[r²SCAN+rVV10] orthorhombic Hg2Rh4B3 (Amm2, orthorhombic), nonmagnetic calculation: ρ = 11.91 g/cm^3, cohesive energy of the solid = 5.11 eV atom⁻¹, DOS at the Fermi level = 0.254 per eV per atom
[r²SCAN+U] Li4Ni3Fe4O11 (P1): ρ = 5.07 g/cm^3, energy relative to competing phases = 10 meV per atom
[r²SCAN] monoclinic KCaO7 (C2, monoclinic): ρ = 2.33 g/cm^3, energy relative to competing phases = 73 meV per atom, cohesive energy of the solid = 3.51 eV atom⁻¹
[r²SCAN+rVV10] Rb2ZrS3 (Cmcm): ρ = 3.26 g/cm^3, energy relative to competing phases = -73 meV per atom, cohesive energy of the solid = 4.55 eV atom⁻¹
[r²SCAN] hexagonal Ru2TaTi (P-6m2, hexagonal): ρ = 11.68 g/cm^3, mean distance to the closest neighbouring atom = 2.627 angstrom, a-axis length = 2.924 angstrom, lattice constant c = 8.273 angstrom, average distance from the Ru site to its 12 nearest neighbors = 2.797 angstrom
[GGA-PBE] monoclinic BiHoSr2O6 (P21/c, monoclinic): ρ = 7.06 g/cm^3, energy relative to competing phases = -49 meV per atom
[r²SCAN+rVV10] RbAuBr4 (P21/c): ρ = 5.11 g/cm^3, cohesive energy of the solid = 2.62 eV atom⁻¹ [measured: RbAuBr4 (phase not stated): density 4.92 g/cm³ (pycnometry)]
[r²SCAN] hexagonal AuCaSb (P63mc, hexagonal): ρ = 7.92 g/cm^3, DOS at the Fermi level = 0.02 per eV per atom
[r²SCAN] orthorhombic NiYSi2 (Cmcm, orthorhombic): ρ = 5.24 g/cm^3, energy relative to competing phases = -30 meV per atom, cohesive energy of the solid = 5.40 eV atom⁻¹, DOS at the Fermi level = 0.34 per eV per atom
[r²SCAN] tetragonal Pr2O3 (P-4m2, tetragonal): ρ = 5.96 g/cm^3, energy relative to competing phases = 199 meV per atom [measured: Pr2O3 (hexagonal, P-3m1): density 7.07 g/cm³]
[r²SCAN] CaY5Cu2Zn2 (P4/mmm): ρ = 4.98 g/cm^3, energy relative to competing phases = 45 meV per atom, cohesive energy of the solid = 3.55 eV atom⁻¹, DOS at the Fermi level = 0.82 per eV per atom
[r²SCAN] Tl3AsO4 (P63): ρ = 7.25 g/cm^3, energy relative to competing phases = -91 meV per atom, cohesive energy of the solid = 3.75 eV atom⁻¹